crystal & space group & case & functional & specific surface energy [J/m²] \\
\hline
MgIn3 & Pm-3m & (110) surface & r2SCAN+rVV10 & 0.63 \\
PtCu$_6$ & R$\bar{3}$m & (21$\bar{3}$7) face & r2SCAN meta-GGA & 1.69 \\